When stannite Cu2CdGeSe4 [I-42m] is calculated with OFR2, the E_f is -0.36 eV/atom.
When (C10H6)(C8H4N2) [P-1] is calculated with r2SCAN+rVV10, the elastic constant C45 is -11.1 GPa, the elastic constant C46 is 9.7 GPa and the elastic constant C56 is -7.1 GPa.
When C12H16Cl4N2O6Pd [P-1] is calculated with r2SCAN+rVV10, the average electron effective mass is 3.30 m0.
When n-type carriers in Sb3O4Cl [P2/c] is calculated with HSE06 + spin-orbit coupling, the Seebeck coefficient α for a doping density of 1e+18/cm³ at 900 K is -743 uV/K, the Seebeck coefficient α for a doping density of 1e+19/cm³ at 900 K is -545 uV/K, the Seebeck coefficient α for a doping density of 1e+20/cm³ at 900 K is -348 uV/K and the Seebeck coefficient α for a doping density of 1e+21/cm³ at 900 K is -166 uV/K.
When Ti2InS [R3m] is calculated with r2SCAN, the unscreened plasma energy of the conduction electrons is 3.20 eV, the minimum unscreened plasma energy over polarizations is 1.97 eV, the lowest plasmon frequency is 18.17 eV, the solar absorptance α_s (opaque) is 46 %, the visible light transmittance of a 10 nm film is 21 % and the hyperbolic spectral bandwidth Δ(ħω) is 0.00 eV.
When a neutral vacancy on the Bi sublattice in BiN9 [P-1] (40-site supercell) is calculated with DD-PBE0, the calculated maximum bandgap in the neighbourhood of the Fermi energy is 2.197 eV, the calculated energy gap between occupied and unoccupied states is 1.183 eV, the total spin magnetic moment of the cell is 3 μB and the max. atomic spin moment m_s is 0.241 μB.
When Li replacing Ni (next to 12 Ni) in Ni3Fe [P4/mmm] (1 out of 24) is calculated with r2SCAN+rVV10, the average DOS within approximately ±0.4 eV of the Fermi level is 0.845 states/eV per atom, the spin polarization near E_F is -66.60 %, the total spin magnetic moment of the cell is 38.5 μB and the max. atomic spin moment m_s is 2.984 μB.
When ordered EuI1.5Br0.5 [P3m1] is calculated with r2SCAN+rVV10, the effective valence band density of states (300 K) is 7e+20 cm^-3, the energy separation to the next valence band of the same spin is 0.00 eV and the energy separation between the spin-up and spin-down valence-band maxima is 2.75 eV.
When the AlN (0001)–NbGa3 interface is calculated with r2SCAN, the interface energy E_int is 1.87 J/m².
We ran r2SCAN on Cu4SnP10 [R3m] and found that its length of lattice vector a is 7.274 Å, its unit cell dimension c is 17.76 Å, its density is 4.179 g/cm^3 and its average nearest-neighbor distance is 2.236 Å.
We ran PBEsol on TiTa2Mo5 [I4/mmm] and found that its frequency of the lowest Γ-point optical mode (negative values denote imaginary frequencies) is 138.4 1/cm, its e-ph resistivity at 300 K (I ∥ ab) is 5.762 micro-ohm cm, its phonon-limited electrical resistivity ρ_c at 300 K is 5.684 micro-ohm cm, its total EPC strength λ is 0.308 and its electron MFP at 300 K is 12.47 nm.
When CH4N5Cl [Cc] is calculated with r2SCAN+rVV10 shifted to the HSE06 gap, the refractive index at 40° from [001] at a wavelength of 589 nm is 1.50, the b-axis refractive index at 589 nm is 1.70 and the refractive index n at 35° from [100] (λ = 589 nm) is 2.02.
We ran r2SCAN on V5Ga3 [I4/mcm] and found that its maximum local spin magnetic moment μ_spin within a sphere is 1.31 μB, its mean spin splitting ⟨ΔE_s⟩ of the filled bands (topmost 1 eV) is 0.019 eV, its average spin splitting within 1 eV above the conduction band minimum is 0.013 eV, its max. current spin polarization P_max is 0.0 % and its total energy of the lowest non-AM ordering minus that of the lowest AM ordering is 2.5 meV per magnetic atom.
We ran r2SCAN+rVV10 on Cs2NaYAt6 [Fm-3m] and found that its average volume of cesium atoms by Bader partitioning is 45.8 Å3, its average volume of sodium atoms by Bader partitioning is 9.6 Å3, its average volume of yttrium atoms by Bader partitioning is 16.3 Å3 and its average volume of astatine atoms by Bader partitioning is 60.2 Å3.
When interstitial Cu diffusion in monoclinic ZrO2 (charge state +2, unpaired electrons: 1) is calculated with RPA+ on r2SCAN's orbitals (remark: this method missed its lab check), the E_m (3D) is 3.14 eV.
When Rb2GeF4Br2 [I4/mmm] ((100) in-plane biaxial strain of +2.25%) is calculated with r2SCAN, the frequency of the lowest Γ-point optical mode (negative values denote imaginary frequencies) is 39.69 1/cm, the orientationally averaged electronic relative permittivity ε_r,∞ is 2.217 and the mean long-wavelength refractive index is 1.489.
We ran PET-OMAD-S (machine-learned potential) on ordered Cd0.75Hg0.25Se [I-42m] (remark: without LO-TO splitting) and found that its highest optical phonon frequency at Γ is 190 1/cm.
When RbPb2LaCl8 [Pmmm] is calculated with r2SCAN+rVV10, the conduction-band density-of-states effective mass is 0.55 m0, the effective conduction band density of states (300 K) is 1e+19 cm^-3, the energy offset of the second conduction band from the first is 0.29 eV, the effective hole mass is 1.8 m0, the hole density-of-states effective mass is 2.0 m0 and the effective valence band density of states (300 K) is 7.1e+19 cm^-3.
When Ca2Cu3ZnP4 [P-4m2] is calculated with r2SCAN, the ε_1 at 633 nm is 8.9 and the ε_2 at 633 nm is 6.1.
When K2NiF4-type Ca2SiO4 [I4/mmm] (-1% biaxial strain in the (100) plane) is calculated with PET-OMat-S (machine-learned potential), the energy difference ΔE with respect to the unstrained lattice is 2.026 meV/atom and the average in-plane stress (tensile positive) is -3.004 GPa.
When Heusler Fe2VSi (double counting: fixed, bands: r2scan, kelvin: 600) is calculated with r2SCAN+DMFT at 600 K with a fixed double counting, the percentage of magnetic-ion-derived states at the poorer edge of the DMFT gap E_g, reported as 0 if E_g is zero or set by a wide band is 0.00 %.
We ran r2SCAN and r2SCAN+rVV10 on PtGeSe4 [C2/m] and found that its static relative permittivity is 18.0.
We ran r2SCAN with HSE06 band edges on Cl replacing O in β-B2O3 (4a (0, 0.25, 0.93), allowed μ_i giving the lowest defect ΔH_f) (remark: further charges may be stable) and found that its formation energy at the VBM for charge state +1 is -1.83 eV and its formation energy at the VBM for charge state -1 is 10.49 eV.
When NiGaCr4S8 [F-43m] (600 K) is calculated with r2SCAN, the phonon thermal conductivity (κ_ph) is 6.9 W m⁻¹ K⁻¹, the phonon thermal conductivity of the isotopically pure crystal is 6.9 W m⁻¹ K⁻¹, the polycrystalline lattice thermal conductivity (100 nm grain size) is 4.3 W m⁻¹ K⁻¹, the phononic thermal diffusivity is 3.0 mm²/s, the isochoric heat capacity per unit volume is 2.32 MJ/(m³ K) and the specific-heat-weighted anharmonic phonon linewidth in percent of frequency is 1.5.